First-principles data

crystal	space group	system	method	electronic heat capacity coefficient [mJ/(mol K²)]
HfTi2Se	-	(110) film, about 10 Å thick (on the ordered crystal's own axes)	PBEsol+DMFT	9.600
VWSe3Te	#156	on the lattice of NbWSe3Te	PBEsol+DMFT	20.970
RuPt6Ni	#123	-	PBEsol+DMFT	42.096
Ti5Fe4Rh	P4/mmm	-	PBEsol+DMFT	22.97